Ca₃Rh₂Zn₃ (Pnma) was studied in r2SCAN, where its principal EFG component Vzz at the Rh site equals -2.85 ×10²¹ V/m² and its Rh-site field-gradient asymmetry parameter equals 0.96. Within r2SCAN, CuAgSn₈ (C222) is found to have a ΔEf of 0.14 eV/atom. Within r²SCAN+rVV10, Pb₃ZrTi₂O₉ (P4mm) (remark: doubtful: it relaxed to a cell whose proportions differ from the given one's by over 8%) is found to have an average volume per atom of 13.2 Å3/atom. NiV₂Te₂O₁₀ (P1̄) was studied in r²SCAN+U, where its ΔEf equals -1.74 eV/atom. Within r2SCAN, rhombohedral sodium niobate (R3c) (remark: signs depend on the cell's orientation) is found to have a frequency-doubling coefficient d33 of -19.8 pm/V, a frequency-doubling coefficient d31 of -10.1 pm/V and a frequency-doubling coefficient d22 of -3.57 pm/V. Negative charge carriers (e⁻) in Ba₃In(BO₃)₃ (R3̄) was studied in r²SCAN+SOC, where its thermopower S with 1e+18 carriers/cm³ at 900 K equals -581 μV/K, its thermopower S with 1e+19 carriers/cm³ at 900 K equals -384 μV/K, its thermopower S with 1e+20 carriers/cm³ at 900 K equals -194 μV/K and its thermopower S with 1e+21 carriers/cm³ at 900 K equals -33 μV/K. Within r²SCAN+rVV10 with HSE06 band edges, rhombohedral GeTe (112̄0) covered by AlAs (110) is found to have a valence-band edge of AlAs above that of GeTe of -0.85 eV and a conduction-band edge of AlAs above that of GeTe of 0.43 eV. Within r2SCAN, UB₁₂H₁₂ (P31c) is found to have a ΔEf of -0.26 eV/atom. Within r2SCAN, Ca₂Ag₄ZnGa₃ (P4̄m2) (remark: elastically unstable) is found to have a theoretical density of 6.39 g cm⁻³. Within r²SCAN+rVV10, La₄Cu₃Sb₈ (I4̄2m) is found to have an average Bader volume per La atom of 22.6 Å³, an average Bader volume per Cu atom of 15.0 Å³ and an average Bader volume per Sb atom of 32.0 Å³. A Se_Mg center in alpha-magnesium nitride (1 in 24) was studied in vdW-DF3-opt1 (remark: doubtful: it includes the strain energy of another functional's geometry), where its energy of substitution equals 4.29 eV. Within r²SCAN+U, Mn₃W(PO₄)₆ (R3) is found to have a Curie transition temperature of 28 K, a T_ord (mean field) of 43 K, a Curie–Weiss temperature of 7.2 K, an energy width of the spin-wave spectrum of 14 meV, a stiffness constant D in the magnon dispersion E = Dq² of 75 meV Å² and an exchange stiffness coefficient of 0.22 pJ/m. HoMgSn (I4/mmm) was studied in r2SCAN, where its 400–700 nm absorption cross section per volume of a sphere in water in the small-particle limit equals 14 μm²/μm³ and its 700–1350 nm absorption cross section per volume of a sphere in water in the small-particle limit equals 7.1 μm²/μm³. PtAu₃Zn₈ (Fmmm) was studied in r2SCAN, where its reflectance at 450 nm equals 73 %, its reflectance at 550 nm equals 77 %, its reflectance at 633 nm equals 79 % and its reflectance at 650 nm equals 79 %. Within r2SCAN, molybdenum monocarbide (Cmcm) is found to have a wavenumber of the lowest-lying optical phonon at the Brillouin zone centre (negative if imaginary) of 133.8 cm⁻¹. The (011) surface plane of BaCuScSeS₂ (Cmcm) (Cu-terminated, with SeS beneath, from the bulk band edges) was studied in r2SCAN, where its E_vac − E_VBM equals 5.04 eV.